First-principles data

| Crystal | Space group | System | Theory | Remark | Result | experimental value |
|---|---|---|---|---|---|---|
| MgPdCuAu | F-43m | - | r²SCAN | - | occupation n_4d per Pd atom 9.6; E_F-referenced center of mass of the occupied Pd 4d partial DOS -2.88 eV; occupation n_3d per Cu atom 9.8; E_F-referenced center of mass of the occupied Cu 3d partial DOS -2.45 eV; occupation n_5d per Au atom 9.8; E_F-referenced center of mass of the occupied Au 5d partial DOS -5.12 eV | - |
| Ba2LaTaO6 | P2_1/c | La antisite on the Ta site | r²SCAN with HSE06 band edges | further charges may be stable | zero-phonon line (ZPL) for electron capture at q = -1 3.73 eV; d_FC (electron capture, initial charge state -1) 0.53 eV; mean energy of the phonons coupled to electron capture by a center of charge -1 63 meV; S (Huang–Rhys, lower bound) for e⁻ capture at q = -1 8.5; classical NMP barrier (e⁻ capture, initial charge state -1) 4.82 eV; emission peak energy for radiative electron capture in charge state -1 3.20 eV | - |
| CaAcMg2 | Fm-3m | - | r²SCAN | - | real dielectric function ε_1(633 nm) -5.3; imaginary dielectric function ε_2(633 nm) 17 | - |
| SrPbSn2O6 | R3 | - | r²SCAN | - | mean nearest-neighbor separation 2.134 angstrom; unit-cell parameter a 5.577 angstrom; cell parameter along the c axis 16.86 angstrom; average bond length from Pb to its 3 closest atoms 2.356 angstrom; average bond length from Sr to its 3 closest atoms 2.425 angstrom | - |
| SnGe6Se3Te4 | R3m | - | r²SCAN+rVV10 | - | unit-cell parameter a 4.108 angstrom; cell parameter along the c axis 74.30 angstrom; crystal density 5.973 g/cm³; mean nearest-neighbor separation 2.778 angstrom | - |
| CsIrTe2 | R-3m | - | DD-r²SCANH | - | calculated direct band gap 1.643 eV | - |
| AlInSi2O7 | C2 | - | vdW-DF-cx | - | energy of mixing ΔE_mix (reference states: In2Si2O7 and Al2Si2O7, both in space group C2/m) -14.85 meV/atom | - |
| KAcTe2O8 | C2/m | - | r²SCAN | - | occupation n_5s per Te atom 0.7; centroid of the occupied Te 5s PDOS (E_VBM = 0) -9.25 eV; occupation n_5p per Te atom 1.3; centroid of the occupied Te 5p PDOS (E_VBM = 0) -5.11 eV; occupation n_2p per O atom 4.9; centroid of the occupied O 2p PDOS (E_VBM = 0) -2.16 eV | - |
| D019 Fe3Ga | P6_3/mmc | uniaxial strain ∥ [0001]: +0.8% | HSE06 | - | DOS within ~0.2 eV of E_F 0.395 states/eV per atom; electron spin polarization in an energy window around E_F -29.47 %; highest spin moment of any atom 3.086 Bohr magnetons | unstrained Fe3Ga (Fm-3m): ordered moment = 2.18 μB (for Fe, 298 K, site D) |
| InV2O5 | Cmcm | - | r²SCAN+U | - | electronic DOS at the Fermi energy 0.20 per eV per atom | - |
| BSb (boron antimonide) | P4_2/mnm | - | PBEsol | doubtful | relative permittivity ε_r (electronic contribution, averaged over directions) 10.92; orientationally averaged refractive index in the long-wavelength limit 3.304 | - |
| BaGeS3(10-1) surface | P2_1/c | BaS-terminated, with S beneath | r²SCAN+rVV10 | - | calculated E_gap at the surface 2.32 eV | - |
| ordered Cd0.5Hg0.25Zn0.25S | Cm | - | HSE06 | - | avg. NN distance at the S site (4 neighbors) 2.504 angstrom | - |
| Cd4S3Se | Cm | - | Stillinger-Weber (force field) | - | mean atomic volume 25.5 A^3/atom | - |
| CuMg3O4 | Cmmm | - | r²SCAN | - | first-order pressure coefficient of the electronic gap -4.4 meV/GPa; calculated change in band gap per unit volumetric strain 0.72 eV; calculated logarithmic volume derivative of the minimum direct bandgap 1.18 eV; log-log slope of magnetic moment versus volume 0.02; bulk modulus −V(∂P/∂V) 166 GPa | - |
| Li3Al2 | R-3m | - | r²SCAN | - | electronic DOS at the Fermi energy 0.19 per eV per atom | - |